Na4CeNp3N8 (space group R-3m, rhombohedral) was studied in r2SCAN, where its site moments (Ce) equals 0.06 μB and its site moments (Np) equals 1.73 μB.
Ca2Pt7 (space group R-3m) was studied in r2SCAN, where its interband ε2 (3 eV) equals 10 and its interband ε2 (5 eV) equals 6.2.
Within r2SCAN+rVV10, monolayer InSe on WSi2(110) (remark: the sheet didn't stay whole) is found to have a unrelaxed work of separation of 1.11 J/m², a spacing of 2.61 Å and a work function of the contact of 4.25 eV.
Within r2SCAN+rVV10, a film of AlTi4N3(0001) on Sb2Te2Se(0001), coincidence cell 2 is found to have a shortest distance across of 2.64 Å and an interface dipole of 0.539 eV.
Within r2SCAN+U, melilite-type Ba2CoSi2O7 is found to have a rms displacement at 298 K (O, c) of 0.091 Å and a rms displacement at 298 K (O, perpendicular to c) of 0.100 Å.
Ge on the As site in K2GeAs2 (space group Ibam, orthorhombic) (in the growth limit that most favours this defect) was studied in r2SCAN+rVV10 with HSE06 band edges, where its formation energy with Fermi level in mid gap equals 0.66 eV.
CaMg3Te4 (space group Pm-3m) was studied in TM, where its formation energy equals -1.02 eV/atom.
Ti6RhBi2 (space group P-62m, hexagonal) was studied in r2SCAN, where its largest spin moment within a sphere equals 0.72 μB.
Within r2SCAN+rVV10, Na3SbSe3 (space group P213) is found to have a mean Bader charge (Na) of 0.85 e, a mean Bader charge (Sb) of 0.86 e and a mean Bader charge (Se) of -1.14 e.
Within r2SCAN shifted to the HSE06 gap + SOC, Zr2AtBr5 (space group Amm2, orthorhombic) is found to have a refractive index at long wavelengths of 2.91, an electronic permittivity of 8.49, a refractive index at 589 nm of 1.66, a birefringence at long wavelengths of 1.997, a birefringence at 589 nm of 1.212 and an onset of direct absorption at 1 per μm of 1.02 eV.
Within r2SCAN with HSE06 band edges, Cl on O's site in YScO3 (space group Pnma) (site 4c at 0.44 0.25 0.63) (remark: further charges may be stable) is found to have a unpaired electrons (charge +1) of 0.00 and a unpaired electrons (charge 0) of 1.
BiMnO(PO4) (space group P2_1/c, monoclinic) was studied in r2SCAN+U, where its magnetic moment equals 0.00 μB/atom.
The (001) surface of BaTeS3 (space group Pnma) (ending in S over Ba, from the bulk band edges) was studied in HSE06, where its surface ionization energy equals 5.23 eV.
Within r2SCAN, Cu3GeSeS3 (space group Cm, monoclinic) is found to have a field gradient Vzz (Ge) of -0.28 ×10²¹ V/m², a field gradient's asymmetry (Ge) of 0.10, a quadrupole coupling size (Ge) of 1.33 MHz, a highest NQR line (Ge) of 0.221 MHz, a field gradient Vzz (Se) of 28.5 ×10²¹ V/m² and a field gradient's asymmetry (Se) of 0.10.
Within r2SCAN, CaBiO2Cl (space group P2_1/m, monoclinic) is found to have a shear modulus of 20.9 GPa, a Young's modulus of 55.0 GPa, a Poisson ratio of 0.32, a density of 5.31 g/cm³, a hydrostatic bulk modulus of 45.9 GPa and a universal anisotropy index of 3.5.
Within r2SCAN, the (210) surface plane of LiSrAs (space group Pnma, orthorhombic) is found to have a surface energy of 0.71 J/m2.
Within PBEsol, 15R-carborundum (-1.6% [1-100] uniaxial strain) is found to have a hole mass (harmonic mean over directions) of 0.692 m_e, an energy relative to the unstrained cell of 3.930 meV/atom and a uniaxial stress, positive in tension of -7.556 GPa. Experiment gives unstrained SiC (4H, P63mc) a hole mass of 1 m_e (density-of-states).
V4Ni2P3 (space group Amm2) was studied in r2SCAN, where its shear modulus equals 110 GPa, its Young's modulus equals 277 GPa, its Poisson ratio equals 0.26, its density equals 6.39 g/cm³, its hydrostatic bulk modulus equals 192 GPa and its universal anisotropy index equals 0.20.
CaMn2PuO6 (space group Cm, monoclinic) was studied in r2SCAN+U, where its field gradient Vzz (Ca) equals -2.72 ×10²¹ V/m², its field gradient's asymmetry (Ca) equals 0.45, its quadrupole coupling size (Ca) equals 2.69 MHz, its highest NQR line (Ca) equals 0.563 MHz, its field gradient Vzz (Mn) equals -0.61 ×10²¹ V/m² and its field gradient's asymmetry (Mn) equals 0.56.
SrCa2Zn4ON4 (space group R3m) was studied in r2SCAN, where its magnetic moment equals 0.00 μB/atom.
A Mn dopant on a Cd site in cadmium pyroborate (Cd2B2O5) (space group P-1, triclinic) (2i site at (0.25, 0.78, 0.63)) was studied in r2SCAN with HSE06 band edges, where its unpaired electrons (charge +2) equals 3, its unpaired electrons (charge +1) equals 4 and its unpaired electrons (charge 0) equals 5.
Within r2SCAN, Pu2Rh3Ga (space group R-3m, rhombohedral) is found to have a theoretical band gap with spin-orbit coupling of 0.00 eV.
The (105) surface plane of La3Rh4P4 (space group Immm, orthorhombic) was studied in r2SCAN, where its surface energy equals 1.06 J/m2.
La4NiCu3 (space group Pm, monoclinic) was studied in r2SCAN, where its interband ε2 (0.5 eV) equals 49, its interband ε2 (0.75 eV) equals 52, its interband ε2 (1 eV) equals 50, its interband ε2 (1.25 eV) equals 41, its interband ε2 (1.5 eV) equals 31 and its interband ε2 (2 eV) equals 17.